crystal  symmetry  theory  lowest q = 0 optical phonon frequency ν_opt (minus sign if imaginary) [cm^-1]  average linear thermal expansion coefficient at 300 K [ppm/°C]  mean Gruneisen parameter ⟨γ⟩ (300 K)  isobaric heat capacity Cp at T = 300 K [J/(mol K)]  S(298.15 K) [J/(mol K)]
MgTaNi2  Fm-3m  r2SCAN  121.3  9.977  1.779  96.40  132.44